Calculations on TmFe4B (P6/mmm) with r2SCAN yield a colour CIELAB (L*) of 80, a colour CIELAB (a*) of 1, a colour CIELAB (b*) of 3 and a colour CIELAB (C*) of 3.